Computed values

formula; theory; minimum distance across the interface d_min [Å]; dipole potential step across the interface [eV]
LaSe(100)/Bi2Se3O10(110); r2SCAN+rVV10; 2.25; -1.58
ScAl3(111)/CaMg2As2(0001); r2SCAN+rVV10; 2.73; 1.24